r2SCAN predicts that La2CdPbO4Br2 (Amm2, no. 38) has a volume of the conventional unit cell of 441.3 Å³ and a number of atoms in the cell of 20.
BLYP gives SrCaHgSn (I-4m2, no. 119) a volume of the conventional unit cell (8 atoms) of 259.7 Å³.
PBEsol predicts that HfV3N4 (P4/mmm) has a volume of the conventional unit cell of 75.66 Å³, a number of atoms in the cell of 8 and a volume per atom of 9.457 Å³.
r2SCAN gives In3GaN4 (P3m1, no. 156) a volume of the conventional unit cell of 116.3 Å³, a number of formula units Z of 1 and a volume per atom of 14.53 Å³.